Computed values

YMgPd (P-62m) by r²SCAN => energy above hull 0.0 meV/atom, cohesive energy 4.00 eV/atom, states at Fermi level 0.83 per eV per atom, unenhanced Sommerfeld coefficient 5.85 mJ/(mol K²), density 5.61 g/cm³